Calculated properties

compound  symmetry  system  functional  remark  result
Sr2Rh3ZnSn4  P-4m2, tetragonal  -  r²SCAN  -  CIE L* 78; CIELAB a* -2; CIE 1976 b* coordinate 5; chroma C* 6
iridium diphosphide (IrP2)  P21/c, monoclinic  temp. 600 K  r²SCAN  -  cutoff frequency for 50% of the phonon heat transport in 100 nm grains 102 cm^-1; cutoff frequency for 90% of the phonon heat transport in 100 nm grains 172 cm^-1
baddeleyite (zirconium oxide)  -  La–N defect pair (La_Zr–N_O)  HSE  -  binding energy E_b for (La_Zr-N_O)³⁺ formed from La_Zr¹⁻ + N_O⁴⁺ (> 0 is attractive) 1.08 eV; binding energy E_b for (La_Zr-N_O)¹⁺ formed from La_Zr¹⁻ + N_O²⁺ (> 0 is attractive) 0.81 eV; binding energy E_b for (La_Zr-N_O)⁰ formed from La_Zr¹⁻ + N_O¹⁺ (> 0 is attractive) 0.70 eV; binding energy E_b for (La_Zr-N_O)²⁻ formed from La_Zr¹⁻ + N_O¹⁻ (> 0 is attractive) -0.37 eV
DyFeGe2O7  C2/m, monoclinic  -  r²SCAN+U  -  separation of the two highest valence bands in the VBM spin channel 0.00 eV
orthorhombic Ba3GeO(010) on a cubic BN(110) substrate  -  -  r²SCAN+rVV10  -  separation work 1.12 J/m^2; minimum atom–atom distance between film and substrate 1.41 Å; interface dipole -2.34 eV
Ti3Mn2Ga  P4/mmm, tetragonal  -  r²SCAN  -  net magnetic moment μ 0.00 Bohr magnetons per atom
MnCo3Ge2  P-3m1, trigonal  -  r²SCAN  -  largest atom-resolved magnetic moment 3.29 Bohr magnetons; magnetization 1.01 T; magnitude of the spin polarization at the Fermi level 57 %; energy advantage of parallel spin alignment over the best alternative arrangement 58 meV per magnetic atom
La2NiIrGe4  Amm2, orthorhombic  -  r²SCAN  -  ε_1 at 633 nm -0.05; imaginary part of the dielectric constant at a wavelength of 633 nm 15
BaNi3Au2  P6/mmm, hexagonal  -  r²SCAN  -  mean Bader basin volume V_Bader of Ba 23.1 Å³; mean Bader basin volume V_Bader of Ni 14.6 Å³; mean Bader basin volume V_Bader of Au 20.4 Å³
ordered Cd0.8Zn0.2O  R3m, rhombohedral  (11-20) facet, t_film = 7.0 Å  r²SCAN  -  surface EA 4.82 eV
La6YCd  R32, rhombohedral  -  isotropic Eliashberg theory in PBEsol  relaxed again into space group Fm-3m  isotropic Migdal–Eliashberg critical temperature 5.5 K
LaNi9Si2  I41/amd  -  r²SCAN  -  volume 12.3 Å³/atom
NiMo6Te6  C2/m, monoclinic  double counting: fixed, bands: r2scan, kelvin: 600  r²SCAN+DMFT at 600 K with a fixed double counting  -  relative DMFT spectral weight of the magnetic ions at the poorer gap edge (taken as 0 for no gap or a gap set by a wide band) 0.00 %
Ca2MgIr4Ge3  P-4m2, tetragonal  -  r²SCAN  -  average imaginary part of the interband relative permittivity (800–2500 nm) 33
Hg2IrF8  C2/m  -  HSE  -  max. abs. magnetic moment per Ir atom (within atomic spheres) 0.53 Bohr magnetons
Al2SnO5  Cmcm, orthorhombic  conduction-band electrons  r²SCAN with spin–orbit coupling  -  Seebeck coefficient at room temperature and a carrier concentration of 1e+18 cm⁻³ -378 μV/K; Seebeck coefficient at room temperature and a carrier concentration of 1e+19 cm⁻³ -190 μV/K; Seebeck coefficient at room temperature and a carrier concentration of 1e+20 cm⁻³ -58 μV/K
amorphous Si2N2O  -  Sn on Si's site, mean over sites  HSE  this method failed its lab check in oxides; a learned potential made the glass  U_eff (q = -1) -0.17 eV
Bi6HfO8(PO4)2  C2  -  r²SCAN  -  B/G ratio 2.14; longitudinal wave velocity 3.47 km/s; transverse acoustic velocity 1.86 km/s; v_m 2.08 km/s; T_D 256 K; amorphous limit of the lattice thermal conductivity 0.68 W/mK
C7H14NNaO9P2  P-1  -  r²SCAN+rVV10  -  per-atom electron population of the occupied N(2p) states 3.5; band center ε_2p − E_VBM of occupied N states -6.23 eV; per-atom electron population of the occupied H(1s) states 0.5; band center ε_1s − E_VBM of occupied H states -6.10 eV
MgFe2O5  Cmcm, orthorhombic  -  r²SCAN  -  asymptotic Curie temperature -908 K
Ni3Pt  P63/mmc, hexagonal  -  r²SCAN  -  unscreened free-electron (Drude) plasma energy 5.82 eV; localized surface plasmon resonance quality factor −ε_1/ε_2 at 633 nm 0.76; absorptance averaged over the solar spectrum in the opaque limit 29 %; daylight transmission at 10 nm thickness 22 %; energy width ΔE of the hyperbolic window 0.00 eV; average imaginary part of the interband relative permittivity (800–2500 nm) 47
CsSc3(SeO3)2F6  P-3m1, trigonal  -  r²SCAN shifted to the HSE06 gap  -  n(E ⊥ c) at 589 nm 1.70; refractive index n_c at 589 nm 1.57
KTb2CuS4  Cmcm, orthorhombic  -  HSE  4f levels left out  theoretical energy gap 1.88 eV
Au2SnBi  Pm, monoclinic  -  r²SCAN  -  ε_1 at 633 nm -22; imaginary part of the dielectric constant at a wavelength of 633 nm 19
Fe5(TeO3)6Cl2  P1, triclinic  -  r²SCAN+U+rVV10  -  VB effective density of states at room temperature 6.3e+20 per cm³; separation of the two highest valence bands in the VBM spin channel 1.17 eV; splitting between the highest spin-up and highest spin-down valence states 0.89 eV
Ga3TiO6  C2/m, monoclinic  -  r²SCAN+U+rVV10  -  net magnetic moment μ 0.00 Bohr magnetons per atom
VPt6Au  P4/mmm, tetragonal  -  r²SCAN  -  partial DOS of V 3d states at E_F per eV and V atom 1.55; partial DOS of Pt 5d states at E_F per eV and Pt atom 1.00; partial DOS of Au 5d states at E_F per eV and Au atom 0.32
ZrRh5In2  I4/mmm, tetragonal  -  r²SCAN  -  CIE L* 83; CIELAB a* -1; CIE 1976 b* coordinate 7; chroma C* 7
Ag3RhF7  Cm, monoclinic  -  r²SCAN  -  magnetization 0.076 T; Fermi-level spin polarization -97 %
ordered Al0.25Ga0.75P0.5As0.5  P3m1, trigonal  at p = 4 GPa  GGA-PBEsol  without LO-TO splitting  highest-frequency Γ mode without LO–TO splitting 446 cm^-1
SrCoCl4  I41/a  -  r²SCAN+U+rVV10  -  Néel temperature 6.8 K; mean-field critical temperature 8.6 K; asymptotic Curie temperature -9.0 K; total magnon bandwidth W_mag 1.5 meV; speed of the fastest magnons 1.0 km/s; lowest magnon propagation speed 0.82 km/s
ordered ZnCl1.5Br0.5  Pmm2, orthorhombic  substitutional Cd on the Zn site (Cd_Zn) (next to 2 Br and 2 Cl), 1-in-8 replacement  HISS  -  theoretical largest gap near E_F 4.910 eV; theoretical E_gap (HOMO-LUMO) 4.910 eV